Simulation summary

orthorhombic Ba2SiO4 (space group Pnma) by r2SCAN -> calculated density 5.44 g/cc, energy relative to competing phases -76 meV/atom, cohesion energy 6.14 eV atom⁻¹ [observed: density 5.48 g/cm³ (Eu2+-activated phosphor)]
Cd₅HgLi₂Mg₂ (space group Amm2) by r2SCAN -> calculated density 6.92 g/cc, cohesion energy 1.43 eV atom⁻¹, Fermi-level density of states 0.258 per eV per atom
AsHfSi (space group P4/nmm) by r2SCAN -> calculated density 8.82 g/cc, energy relative to competing phases 21 meV/atom, cohesion energy 5.38 eV atom⁻¹, Fermi-level density of states 0.30 per eV per atom
GdPdTl (space group P-62m) by r2SCAN -> calculated density 11.45 g/cc, energy relative to competing phases -38 meV/atom, cohesion energy 4.09 eV atom⁻¹, Fermi-level density of states 0.55 per eV per atom
Cu₂Mn₂S₄Sr (space group P2/m) by r2SCAN -> calculated density 4.01 g/cc, energy relative to competing phases 60 meV/atom, cohesion energy 4.16 eV atom⁻¹
N₆Nd₃W₂ (space group I4/mmm) by r2SCAN -> calculated density 9.52 g/cc, Fermi-level density of states 0.26 per eV per atom
As₂O₂S (space group Pmn2₁) by r2SCAN+rVV10 -> calculated density 3.81 g/cc, energy relative to competing phases 59 meV/atom, cohesion energy 3.84 eV atom⁻¹
monoclinic OTi by r2SCAN+rVV10 -> calculated density 4.99 g/cc, energy relative to competing phases 64 meV/atom, cohesion energy 6.69 eV atom⁻¹, Fermi-level density of states 0.14 per eV per atom [observed: density 4.93 g/cm³ (α, monoclinic, theoretical density); OTi (phase not stated): cohesive energy 1238.8 kJ/mol (atomisation enthalpy at 298 K)]